DFT results

[PBE0] CoAlO₃ [R3c]: conventional cell volume (hexagonal axes, Z = 6) = 252.9 Å³
[MACE-MPA-0 (machine-learned potential)] LiCr₂InF₈ [I422]: unit cell volume (24 atoms) = 291.6 Å³
[MACE-MPA-0 (machine-learned potential)] SrCa₄Mg [P4/mmm]: cell volume (Z = 1) = 243.5 Å³, volume per atom = 40.59 Å³
[Stillinger-Weber (force field)] Hg₃Zn₃TeSe₅ [P31m]: cell volume (Z = 1) = 315.4 Å³